formula & space group & method & mean distance from the Mg site to its 4 nearest neighbours [Å] \\
\hline
BiI$_3$Mg$_3$ & #6 & PBEsol & 2.826 \\